DFT results

r²SCAN gives Ti3VSi4 (space group Pm) a unit-cell volume (Z = 1) of 114.2 Å³.

r²SCAN predicts that Ti3C2Bi (space group P63/mmc) has a unit-cell volume of 167.2 Å³ and a number of atoms in the cell of 12.